- LaCu7O12 [Im-3]: DFT-r2SCAN specific heat at 300 K 0.499 J/(g K)
- GaNi$_2$Nb [P4/mmm]: vdW-DF-cx density of states within about 0.2 eV of the Fermi level 0.686 states/eV per atom, mean Fermi velocity 4.532 10⁵ m/s
- NpP$_2$BrO$_8$ [P$\bar{1}$], 237Np Mössbauer parameters: DFT-r2SCAN isomer shift against NpAl2 (Np) -36 mm/s
- Lu$_4$Ca$_3$O$_9$ [R3], at 300 K: DFT-r2SCAN frequency below which heat is carried in 100 nm grains (50%) 55 cm-1, frequency below which heat is carried in 100 nm grains (90%) 140 cm-1
- Bi$_2$RuY$_6$ [P$\bar{6}$2m]: r²SCAN+rVV10 resistivity times mean free path along worst axis 53.4 ×10⁻¹⁶ Ω m², spin polarisation of current 19 %
- In4Bi5 [C2/m]: r²SCAN+rVV10 shear modulus 13.1 GPa, Young's modulus 36.0 GPa, Poisson ratio 0.37, density 9.01 g/cm³, hydrostatic bulk modulus 46.9 GPa, universal anisotropy index 12
- La3Ni8Sn [R3m]: DFT-r2SCAN mean Bader basin volume (La) 19.0 Å³, mean Bader basin volume (Ni) 14.0 Å³, mean Bader basin volume (Sn) 19.9 Å³
- Ca2Pt(OH)2S2 [C2/m]: DFT-HSE06 theoretical least direct gap 2.28 eV
- Au4Al3 [I4/mmm]: DFT-PBEsol formation energy -0.40 eV per atom
- AuAgScCa [P4mm]: DFT-r2SCAN resistivity times mean free path along worst axis 13.3 ×10⁻¹⁶ Ω m²
- PbNb$_2$O$_6$ (lead niobate) [C2/m]: DFT-HSE06 theoretical band gap 3.71 eV
- Sn$_4$Y$_3$Ca$_2$ [P2$_1$/c]: DFT-r2SCAN magnetic moment 0.10 μB per atom
- Ga2Al2NP3 [Cm]: GFN1-xTB (tight binding) shear modulus (Hill average) 38.68 GPa, Young's modulus (Hill average) 98.36 GPa, Poisson's ratio (Hill average) 0.272, Vickers hardness (empirical estimate) 5.840 GPa, longitudinal speed of sound in a polycrystal 6.202 km/s, transverse speed of sound in a polycrystal 3.473 km/s
- MnFe3Co4 [Im-3m], (110) surface: DFT-r2SCAN surface energy 2.74 J/m²
- GaMnCa$_2$Se$_5$ [Cmc2$_1$]: DFT-r2SCAN magnetisation 0.22 T, spin polarisation at Fermi level 100 %
- ZnRh$_2$Si [Fm$\bar{3}$m]: DFT-r2SCAN states at the Fermi level 0.32 per eV per atom
- Lu2CoGe6 [C2/m]: DFT-PBEsol phonon-limited resistivity at 300 K 57.7 μΩ cm
- KAsBr$_3$ [C2/m]: r²SCAN+rVV10 formation energy -0.98 eV per atom
- ReTa$_4$ [I4/m]: DFT-r2SCAN density 17.47 g/cm³, mean distance to the nearest neighbour 2.763 Å, lattice constant a 7.359 Å, lattice constant c 3.195 Å, mean distance from the Re site to its 8 nearest neighbours 2.763 Å
- I4$_1$/amd HfSiO$_4$(100) on C2/c Y$_2$SiO$_5$(10$\bar{1}$): r²SCAN+rVV10 with HSE06 band edges valence offset (film less substrate) -0.217 eV, conduction offset (film less substrate) 0.513 eV
- Co$_2$Ca$_2$Si$_2$C [C2/m]: DFT-r2SCAN plasma frequency 2.56 eV, rms Fermi velocity 3.33 ×10⁵ m/s, resistivity times mean free path 26.9 ×10⁻¹⁶ Ω m², lowest plasma frequency 1.65 eV, highest plasma frequency 2.97 eV, resistivity times mean free path along best axis 19.5 ×10⁻¹⁶ Ω m²
- O1-lithium titanium disulfide: DFT-r2SCAN states at the Fermi level per eV per atom of its element (Ti 3d) 1.02, states at the Fermi level per eV per atom of its element (S 3p) 0.086
- AlRhLa$_2$ [Amm2]: DFT-r2SCAN plasma frequency 3.22 eV, rms Fermi velocity 3.51 ×10⁵ m/s, resistivity times mean free path 18.5 ×10⁻¹⁶ Ω m², lowest plasma frequency 2.99 eV, highest plasma frequency 3.38 eV, resistivity times mean free path along best axis 17.4 ×10⁻¹⁶ Ω m²
- IrFe$_3$Y$_4$Si$_4$ [P$\bar{4}$m2]: DFT-r2SCAN states at the Fermi level per eV per atom of its element (Y 4d) 0.73, states at the Fermi level per eV per atom of its element (Fe 3d) 0.78, states at the Fermi level per eV per atom of its element (Ir 5d) 0.13, states at the Fermi level per eV per atom of its element (Si 3p) 0.17
- Y$_3$La$_5$S$_8$ [R$\bar{3}$m], neutral point defect $\mathrm{V_{La}}$ (site 1 of 3), 32-atom cell, from the pure elements: DFT-HSE06 (remark: doubtful: it includes the strain energy of another functional's geometry) formation energy 2.25 eV
- TlBiS$_2$ (thallium bismuth disulfide) [R$\bar{3}$m], temperature: 600, bands: hse06, carriers: electrons, doping: 19: perturbation theory (r²SCAN) electronic permittivity, as AMSET was given it 13.0
- CdCu$_2$SiTe$_2$Se$_2$ [Fmm2], n-type carriers: HSE06 + SOC Seebeck coefficient at 300 K (doping 1e+18 per cm³) -320 μV/K, Seebeck coefficient at 300 K (doping 1e+19 per cm³) -153 μV/K, Seebeck coefficient at 300 K (doping 1e+20 per cm³) -48 μV/K
- CoNbGe [Pnma], (100) face, 9.4 Å film: DFT (LDA) density of states within about 0.2 eV of the Fermi level 0.601 states/eV per atom
- AlCsTe$_2$ [C2/c]: DFT-HSE06 theoretical band gap 2.83 eV
- Fm$\bar{3}$m RbH(100) on Fd$\bar{3}$m Si(110), fit 2: r²SCAN+rVV10 with HSE06 band edges valence offset (film less substrate) 0.00128 eV, conduction offset (film less substrate) 2.79 eV
- defect chalcopyrite zinc aluminum telluride: r²SCAN+rVV10 percent change of axes for 1 percent of volume (a) 0.35, percent change of axes for 1 percent of volume (c) 0.29
- Ti5Ru8Ge3 [Pm-3m], (100) surface: DFT-r2SCAN surface energy 2.87 J/m²